With r2SCAN+rVV10, we obtain for K2AuAs (Cmcm) a volume of the conventional unit cell of 458.1 Å³, a number of formula units Z of 4 and a volume per atom of 28.63 Å³. With GFN1-xTB (tight binding), we obtain for ordered Ga0.5Al0.5As (Cm) a volume of the unit cell (16 atoms) of 364.8 Å³ and a volume per atom of 22.80 Å³. With r2SCAN meta-GGA, we obtain for Ag2Au3Sc5O10 (Cmcm) a volume of the unit cell (80 atoms) of 1103 Å³ and a volume per atom of 13.79 Å³. With r2SCAN meta-GGA, we obtain for HgInF (P4/nmm) a unit-cell volume (6 atoms) of 130.4 Å³. Calculations on Zr2NbIn (P4/mmm) with r2SCAN meta-GGA yield a unit cell volume of 84.36 Å³, a number of formula units Z of 1 and a volume per atom of 21.09 Å³. With OFR2, we obtain for WP2 (Cmc2_1) a unit cell volume (12 atoms) of 176.6 Å³. With r2SCAN meta-GGA, we obtain for Fe2RuIrAl (I4mm) a cell volume of 130.3 Å³ and a number of atoms in the cell of 10. Calculations on Zn4In4GaGe3 (P1) with HSE06 hybrid DFT yield a conventional cell volume (12 atoms) of 245.7 Å³. Calculations on MnAlBr6 (C2/m) with r2SCAN+U+rVV10 yield a unit cell volume (16 atoms) of 455.2 Å³. With PET-MAD-S 1.6 (machine-learned potential), we obtain for V5Mo (Cmmm) a unit-cell volume of 166.3 Å³ and a number of formula units Z of 2. Calculations on HfZnSi2 (P4/nmm) with r2SCAN meta-GGA yield a unit cell volume of 125.3 Å³ and a number of atoms in the cell of 8. With r2SCAN meta-GGA, we obtain for Mg2Co3Si (R-3m) a unit cell volume (hexagonal axes, Z = 3) of 238.3 Å³. With DFT (PBEsol), we obtain for Mg3BeAs2O (P4/mmm) a volume of the unit cell (7 atoms) of 129.4 Å³. Calculations on KTlBr4 (Pnna) with r2SCAN+rVV10 yield a volume of the conventional unit cell (24 atoms) of 839.0 Å³. Calculations on Pb5Mg2Te2I10 (P-3m1) with r2SCAN+rVV10 yield a unit cell volume of 725.0 Å³ and a number of atoms in the cell of 19. With r2SCAN+U, we obtain for Ba2FeMoO6 (I4/mmm) a cell volume V of 270.0 Å³, a number of formula units Z of 2 and a volume per atom of 13.50 Å³.